Simulation summary

1. BaNiO6SrW (F-43m): r²SCAN+U vib. entropy (50 K) 21 J/(mol K), vib. entropy (100 K) 71 J/(mol K), vib. entropy (200 K) 164 J/(mol K), vib. entropy (298 K) 237 J/(mol K), vib. entropy (600 K) 391 J/(mol K), vib. entropy (1000 K) 513 J/(mol K)
2. Ba2ZrNbO6 (Fm-3m), at 4 GPa: PBEsol+DMFT Sommerfeld parameter γ 8.50 mJ/(mol K²)
3. Cr2Te4Tl (R-3m): r²SCAN+rVV10 distance to the convex hull 12 meV per atom, cohesive energy 3.24 eV atom⁻¹, density of states at the Fermi level 0.30 per eV per atom, bare electronic specific heat coefficient γ 4.97 mJ/(mol K²), mass per unit volume 7.16 g/cm³, formation enthalpy with spin-orbit coupling -0.386 eV atom⁻¹
4. Fe4CoGa2 (R-3m): r2SCAN distance to the convex hull 64 meV per atom, cohesive energy 4.25 eV atom⁻¹, density of states at the Fermi level 0.61 per eV per atom, bare electronic specific heat coefficient γ 10.01 mJ/(mol K²), mass per unit volume 8.26 g/cm³
5. ZrTiAuIn (P4mm): r2SCAN distance to the convex hull 99 meV per atom, cohesive energy 4.46 eV atom⁻¹, density of states at the Fermi level 0.75 per eV per atom, bare electronic specific heat coefficient γ 7.08 mJ/(mol K²), mass per unit volume 9.66 g/cm³, formation enthalpy with spin-orbit coupling -0.433 eV atom⁻¹
6. Co5CuGa6 (P2/m): r2SCAN distance to the convex hull 37 meV per atom, cohesive energy 3.86 eV atom⁻¹, density of states at the Fermi level 0.31 per eV per atom, bare electronic specific heat coefficient γ 8.9 mJ/(mol K²), mass per unit volume 9.00 g/cm³
7. Ca4SSe3 (P4/mmm): r²SCAN+rVV10 C_V at 50 K 50.4 J/(mol K), C_V at 100 K 126.4 J/(mol K), C_V at 200 K 176.0 J/(mol K), C_V at 298 K 188.0 J/(mol K), C_V at 600 K 196.8 J/(mol K), C_V at 1000 K 198.4 J/(mol K)
8. NiSc (Pm-3m): r2SCAN distance to the convex hull 0.0 meV per atom, cohesive energy 4.81 eV atom⁻¹, density of states at the Fermi level 0.65 per eV per atom, bare electronic specific heat coefficient γ 3.08 mJ/(mol K²), mass per unit volume 5.53 g/cm³